crystal  space group  case  functional  remark  result
LaMn₂BSi₂  P4/mmm  neutral lanthanum vacancy defect (v_La), 24-site supercell  PBEsol+DMFT  -  largest lasting moment of a d shell in the paramagnet 0.984 μB; largest instantaneous moment of a d shell 2.110 μB
Ca₃BN₃  P4/mmm  -  DFT-r2SCAN  -  calculated band gap 0.88 eV
Rb₂NaCo(CN)₆  P2₁/c  -  DFT-r2SCAN  -  vibrational free energy (50 K) 93 meV/atom; vibrational free energy (100 K) 90 meV/atom; vibrational free energy (200 K) 75 meV/atom; vibrational free energy (298 K) 53 meV/atom; vibrational free energy (600 K) -51 meV/atom; vibrational free energy (1000 K) -239 meV/atom
W₃MoGe₄Si₄  P4mm  neutral molybdenum vacancy defect (v_Mo), 48-site supercell  optB88-vdW  -  density of states within about 0.4 eV of the Fermi level 0.216 states/eV per atom
Cu₂GaSi  P4/mmm  -  WC  doubtful  mean Fermi velocity 8.946 10⁵ m/s
TiNi₄Pt₃  I4/mmm  -  DFT-r2SCAN  -  quadrupole coupling size (Ni) 5.77 MHz; highest NQR line (Ni) 3.08 MHz
C₇H₇CaNO₆  C2/c  -  r2SCAN+rVV10  -  spontaneous polarisation 0.0 μC/cm²
K₂LiInAs₂  Cmce  interstitial hydrogen (Hᵢ), in the growth limit that most favours this defect  r2SCAN+rVV10 with HSE06 band edges  -  formation energy with Fermi level at valence band top (charge +1) 0.67 eV; formation energy with Fermi level at valence band top (charge -1) 2.78 eV
Al₀.₆₂₅Ga₀.₃₇₅N/AlN interface on a (101̄0) Al₀.₆₂₅Ga₀.₃₇₅N substrate  -  -  HSE06 + spin-orbit coupling  this method failed a lab check: barrier for holes  hole barrier from the first layer into the second 0.370 eV
Ta₂VO₆  P4₂/mnm  niobium dopant on a vanadium site (Nb_V), 1 of 4 replaced  GAM  not the ground state  calculated gap between filled and empty levels 0.000 eV
Y2PtCu  Pmc21  -  DFT-r2SCAN  -  nearest neighbours (Pt–Cu) 2.72 Å; nearest neighbours (Y–Pt) 2.91 Å; nearest neighbours (Y–Cu) 2.93 Å
C3H12N12O2  P-1  -  DFT-HSE06  -  calculated band gap 4.53 eV
CaSc₂O₄  Fd3̄m  calcium antisite on the scandium site (Ca_Sc)  r2SCAN with HSE06 band edges  further charges may be stable  transition level above valence band (0/-1) 0.85 eV; transition level below conduction band (0/-1) 4.72 eV
InCoF₆  R3̄  -  DFT-PBEsol  -  spin polarisation near the Fermi level -99.99 %; largest spin moment on one atom 3.108 μB
zircon (ZrSiO₄)  -  nitrogen-phosphorus pair (N_O–P_Si)  DFT-HSE06  N_O–P_Si(+6) may not be converged; N_O(+5) can rearrange into a lower defect; N_O(+5) may not be converged; the host may rearrange around N_O(+5)  binding energy (positive if they attract) (Fermi level at the valence band's top) -2.23 eV
AuAg₂Sn₄  C2/m  (001) in-plane biaxial strain of -1.5%  DFT-r2SCAN  -  density of states within about 0.2 eV of the Fermi level 0.367 states/eV per atom; energy relative to the unstrained cell 3.334 meV/atom; mean in-plane stress, positive in tension -1.449 GPa
PrCuPb  P6₃/mmc  p-type conduction  DFT-HSE06  -  Seebeck coefficient at 300 K (doping 1e+18 per cm³) -5 μV/K; Seebeck coefficient at 300 K (doping 1e+19 per cm³) -5 μV/K; Seebeck coefficient at 300 K (doping 1e+20 per cm³) -5 μV/K; Seebeck coefficient at 300 K (doping 1e+21 per cm³) -6 μV/K
Sc6MgAg5  Immm  -  DFT-r2SCAN  -  shear modulus 33.4 GPa; Young's modulus 88.0 GPa; Poisson ratio 0.32; density 5.67 g/cm³; hydrostatic bulk modulus 80.8 GPa; universal anisotropy index 1.0
corundum-type Co₄Nb₂O₉  -  -  r2SCAN+rVV10  in its own antiferromagnetic order  magnetic moment 0.00 μB/atom
TiRhSi2  Pnma  -  DFT-r2SCAN  -  mean Bader charge (Ti) 1.40 e; mean Bader charge (Rh) -1.34 e; mean Bader charge (Si) -0.03 e
spinel CdIn2O4  Fd-3m  -  DFT-PBEsol  -  lowest optical phonon at the zone centre (negative if imaginary) 82.32 cm⁻¹
RbKCo2Br8  P1  -  r2SCAN+U+rVV10  -  energy above hull 131 meV/atom; density 3.66 g/cm³
YHfN₂  R3̄m  -  DFT-r2SCAN  -  volume 12.9 Å³/atom
Tl2RhNp3O12  P1  -  r2SCAN+U  -  volume 17.8 Å³/atom
V₂Rh₃In  P4/mmm  -  DFT-r2SCAN  -  interband ε2 (0.5 eV) 92; interband ε2 (0.75 eV) 63; interband ε2 (1 eV) 46; interband ε2 (1.25 eV) 40; interband ε2 (1.5 eV) 37; interband ε2 (2 eV) 30
BaSrZn₂  Pmc2₁  -  DFT-r2SCAN  -  elastic constant (C44) 11.0 GPa; elastic constant (C55) 4.4 GPa; elastic constant (C66) 8.7 GPa
Ti4Ga2GeC  P-6m2  2 + 2 superlattice  DFT-PBEsol  -  density of states within about 0.4 eV of the Fermi level 0.660 states/eV per atom
CdMn₃Cl₈  R3̄m  -  r2SCAN+U+rVV10  -  electrons per atom (filled shells, Cd 4d) 10; band centre from the valence band top (filled shells, Cd 4d) -7.25 eV; electrons per atom (filled shells, Mn 3d) 5.2; band centre from the valence band top (filled shells, Mn 3d) -2.75 eV; electrons per atom (filled shells, Cl 3p) 5.6; band centre from the valence band top (filled shells, Cl 3p) -2.45 eV
Zr₂AgCu  P4mm  -  DFT-r2SCAN  -  volume 18.7 Å³/atom
SrZn2Si2  P21/m  -  DFT-r2SCAN  -  formation energy -0.32 eV/atom
PbInSe₂Br  P2₁/m  -  r2SCAN+rVV10  -  field gradient Vzz (Pb) -15.5 ×10²¹ V/m²; field gradient's asymmetry (Pb) 0.42; field gradient Vzz (In) -13.7 ×10²¹ V/m²; field gradient's asymmetry (In) 0.85; quadrupole coupling size (In) 256 MHz; highest NQR line (In) 40.0 MHz
Ti₂NbCu₂Zn₂  C2/m  -  DFT-r2SCAN  -  mean Bader charge (Ti) 1.13 e; mean Bader charge (Nb) 0.28 e; mean Bader charge (Cu) -0.73 e; mean Bader charge (Zn) -0.54 e